Calculated properties

## alpha-P₃N₅ (C2/c, #15)
r2SCAN meta-GGA results
volume of the conventional unit cell: 394.2 Å³
number of atoms in the cell: 32
volume per atom: 12.32 Å³

## ZrNiSi (I4/mmm)
PET-OMat-S (machine-learned potential) results
cell volume V (Z = 4): 182.7 Å³

## CdSiO3 (R32)
DFT (PBEsol) results
unit cell volume (hexagonal axes, Z = 6): 307.0 Å³

## Sr₂SnBi₂ (Cmc2₁, #36)
DFT-LDA results
volume of the conventional unit cell: 676.0 Å³
number of atoms in the cell: 20
volume per atom: 33.80 Å³

## Nd₅Ir₂O₁₂ (C2/m, #12)
r2SCAN meta-GGA results
unit cell volume (38 atoms): 557.8 Å³

## YbCd₆ (I23, #197)
BLYP results
volume of the unit cell (Z = 24): 4353 Å³
volume per atom: 25.91 Å³

## YSc₂GaN₄ (Pmm2, #25)
DFT (PBEsol) results
unit cell volume: 93.44 Å³
number of atoms in the cell: 8

## ordered SrBr₀.₇₅Cl₀.₂₅I (P1, #1)
r2SCAN+rVV10 results
unit-cell volume: 489.6 Å³
number of atoms in the cell: 12

## 2H-CrSe₂
rVV10 results
unit cell volume: 116.4 Å³
number of formula units Z: 2

## C₅H₁₀PN (Cm, #8)
r2SCAN+D4 results
unit cell volume (34 atoms): 341.0 Å³

## Fe₃Pd₃Pt₂Ni₂ (Pm, #6)
DFT (PBEsol) results
conventional cell volume (Z = 1): 131.3 Å³

## MnPd (P4/mmm, #123)
HSE06 hybrid DFT results
unit cell volume (Z = 1): 31.16 Å³
volume per atom: 15.58 Å³

## GeAs₂Te₄ (R-3m, #166)
rev-vdW-DF2 results
cell volume V (hexagonal axes): 583.7 Å³
number of atoms in the cell: 21

## CaNi3ZnAl (P2/m)
r2SCAN meta-GGA results
unit cell volume (Z = 1): 88.44 Å³
volume per atom: 14.74 Å³

## zinc-blende AlAs (F-43m)
rVV10 results
conventional cell volume (Z = 4): 190.5 Å³

## In₄As₃N (P-43m, #215)
PET-OMAD-S (machine-learned potential) results
unit cell volume (8 atoms): 196.5 Å³